Computed values

HSE06 predicts that NaTl2CrF6 (Fm-3m) has a computed band gap E_g of 4.7 eV.
r2SCAN gives HfZrCN (P-6m2) a computed band gap E_g of 0.0 eV.
HSE06 predicts that K3NpO4(O2)2 (P21/c) has a computed band gap E_g of 2.5 eV.
HISS predicts that LiInSSe (I212121) (uniaxial strain ∥ [100]: +1.5%) has a computed band gap E_g of 3.3 eV.
HSE06 gives Pb4CdSe2Te3 (I4mm) a computed band gap E_g of 0.6 eV.
PBEsol predicts that MgBi2HfO6 (R3) (shear strain of +1.5% between the [11-20] and [0001] directions) has a computed band gap E_g of 3.0 eV.
r2SCAN gives CeSm2ErN4 (P2/m) (remark: 4f levels left out) a computed band gap E_g of 0.0 eV.
r2SCAN+U gives CaTiV(PO4)3 (Cc) a computed band gap E_g of 1.4 eV.
HSE06 gives Li2InIO6 (R3) a computed band gap E_g of 3.5 eV.
HSE06 gives MnCuP4 (P2/m) a computed band gap E_g of 0.0 eV.
DD-r2SCANH with spin-orbit coupling predicts that K4SeCl2 (I41/amd) has a computed band gap E_g of 4.8 eV.
PBE0 predicts that SrIF5 (Cm) has a computed band gap E_g of 5.5 eV.